Simulation summary

| Compound | Space group | Functional | Result |
|---|---|---|---|
| trigonal NaLiTiF6 | P312 | LDA | unit cell volume 96.25 Å³; number of formula units Z 1; volume per atom 10.70 Å³ |
| monoclinic Ca3La2N4 | Cm | r²SCAN | volume of the unit cell (Z = 2) 347.4 Å³ |